Task: estimate the SevenNet-l3i5 (machine-learned potential) result for Sr2TeSeO6 (Pm, No. 6).
Answer: cell volume (Z = 1) 166.0 Å³

Task: estimate the r2SCAN+rVV10 result for OsSBr7 (P1, No. 1).
Answer: cell volume (Z = 1) 273.9 Å³